DFT results

hybrid DFT (HSE06) run on C2H4CdN8O2 [P-1] finished: calculated band gap = 4.85 eV
B3LYP run on trigonal SrPbTeO6 [P312, #149] finished: calculated band gap = 3.61 eV
PBE0 run on triclinic ordered CsRb1.5K0.5TaO4 [P1, #1] finished: calculated band gap = 5.87 eV
hybrid DFT (HSE06) run on Pb4GeS4Se [R3m], on the lattice of Sn4GeS4Se finished: calculated band gap = 0.36 eV
DFT (r2SCAN) run on Y5HfN4 [C2/m] finished: calculated band gap = 0.00 eV
PBEsol+DMFT run on monoclinic CoIrPt4Al8 [C2/m, #12] finished: calculated band gap = 0.00 eV
hybrid DFT (HSE06) run on tetragonal ordered Sn0.8Ge0.2S [I4, #79] finished: calculated band gap = 0.70 eV
hybrid DFT (HSE06) run on trigonal K3TlMn2Br8 [P-3m1, #164] finished: calculated band gap = 4.45 eV
r²SCANh run on trigonal trimagnesium diarsenide finished: calculated band gap = 1.83 eV; vs lab value: Mg3As2 (cubic, Ia-3): band gap 2.6 eV
hybrid DFT (HSE06) run on monoclinic MgCu2SiSeTe3 [Cm, #8], +1.5% biaxial strain in the (001) plane finished: calculated band gap = 1.60 eV
hybrid DFT (HSE06) run on CsTi5Se8 [C2/m] finished: calculated band gap = 0.78 eV
DFT (r2SCAN) run on orthorhombic CsRbBi3 [Fmmm, #69] finished: calculated band gap = 0.00 eV